{"formula": "C2/c ZrMo2O8(20-1) on Cmcm BaZnOS(001)", "xc": "r2SCAN+rVV10", "work of separation [J/m²]": 0.78, "shortest distance across [Å]": 2.08, "interface dipole [eV]": 1.07}
{"formula": "α-Pt2Si (112) deposited on cubic FeCo (110)", "xc": "r2SCAN+rVV10", "work of separation [J/m²]": 3.99, "shortest distance across [Å]": 2.49, "contact potential [eV]": 0.32}